Calculated properties

Zn2SbTaAs4 in Pmm2 by r²SCAN -> unit-cell volume 202.0 Å³, number of formula units Z 1
Ni2 Sn1 Zr1 in P6$_{3}$/mmc, No. 194 by HSE -> unit-cell volume 125.9 Å³, number of formula units Z 2
LiBaBiIrO6 in Cm by HSE -> unit-cell volume 278.4 Å³, number of formula units Z 2
Au1 Br2 Cl1 Na2 Rb2 in P2/m, No. 10 by GGA-PBEsol -> unit-cell volume (Z = 1) 264.4 Å³
chlorine (Cl) in Cmce, No. 64 by rVV10 -> unit-cell volume (8 atoms) 203.9 Å³, volume per atom 25.49 Å³
As5 Ga3 In4 Sb2 in R3m, No. 160 by PET-OMAD-S (machine-learned potential) -> unit-cell volume (hexagonal axes) 1157 Å³, number of formula units Z 3, volume per atom 27.54 Å³
euclase (BeAlSiO$_{4}$(OH)) by r2SCAN, at 300 K with vibrations -> unit-cell volume 315.7 Å³, number of formula units Z 4, volume per atom 8.770 Å³
yttrium niobate (YNbO$_{4}$) in I$\bar{4}$m2, No. 119 by GGA-PBEsol -> unit-cell volume (Z = 2) 174.3 Å³, volume per atom 14.53 Å³
C$_{7}$H$_{7}$N$_{2}$NdO$_{8}$ in P$\bar{1}$, No. 2 by r2SCAN+rVV10 -> unit-cell volume 498.0 Å³, number of formula units Z 2
Ba1 O9 Sn3 Sr2 in P4/mmm, No. 123 by MACE-MPA-0+D3(BJ) (machine-learned potential) -> unit-cell volume (15 atoms) 208.0 Å³
ordered Sn$_{0.25}$Si$_{0.25}$Ge$_{0.5}$ in R3m, No. 160 by r²SCAN -> unit-cell volume (hexagonal axes, 12 atoms) 298.6 Å³
As1 B1 Ga1 P1 in Pmm2, No. 25 by r²SCAN -> unit-cell volume (Z = 1) 67.04 Å³
Rh2 Sc1 Zr1 in Fm$\bar{3}$m, No. 225 by PET-OMat-S (machine-learned potential) -> unit-cell volume 278.8 Å³, number of atoms in the cell 16
Cs2 Hg1 Se1 in Pm$\bar{3}$m, No. 221 by GGA-PBE -> unit-cell volume 731.5 Å³, number of formula units Z 4
Br1 I3 Sn1 in Pmn2$_{1}$, No. 31 by r2SCAN+D3(BJ) -> unit-cell volume 449.0 Å³, number of atoms in the cell 10
Hf2 N4 Zr1 in C2/m, No. 12 by SevenNet-l3i5 (machine-learned potential) -> unit-cell volume (Z = 2) 189.0 Å³
TiTa2Se6 in P-31m by optB86b-vdW -> unit-cell volume 195.8 Å³, number of formula units Z 1, volume per atom 21.75 Å³
ullmannite-type IrSbSe by GGA-PBEsol -> unit-cell volume 236.7 Å³, number of atoms in the cell 12
rubidium aluminate (RbAlO$_{2}$) in I$\bar{4}$2d, No. 122 by GGA-PBEsol -> unit-cell volume (Z = 4) 245.6 Å³
InAl2N3 in Cmc21 by r2SCAN+rVV10 -> unit-cell volume 283.4 Å³, number of atoms in the cell 24
Au1 Sb2 Sc5 in Pbam, No. 55 by r²SCAN -> unit-cell volume (16 atoms) 366.4 Å³
Au2 Ga1 Hf2 In1 in P$\bar{4}$m2, No. 115 by MACE-MPA-0 (machine-learned potential) -> unit-cell volume 130.2 Å³, number of atoms in the cell 6
Hf3VO8 in Immm by SevenNet-0 (machine-learned potential) -> unit-cell volume (24 atoms) 292.5 Å³
Fe(OH)$_{3}$·H$_{2}$O in Pc, No. 7 by r2SCAN+U+rVV10 -> unit-cell volume 148.6 Å³, number of atoms in the cell 20, volume per atom 7.430 Å³